rVV10 predicts that InAl₅N₅Sb (P3m1) has a cell volume V (Z = 1) of 172.2 Å³. r2SCAN predicts that Pb₂IF₃ (C2) has a cell volume V of 271.3 Å³ and a number of atoms in the cell of 12.